| Formula | Space group | Theory | Remark | Mixing energy relative to SnBi2PbO6 and SnLa2PbO6 in the R3 structure [meV atom⁻¹] |
|---|---|---|---|---|
| SnLaBiPbO6 | R3, No. 146 | PBEsol | doubtful: the cell and its end members may not have kept one structure | 12.83 |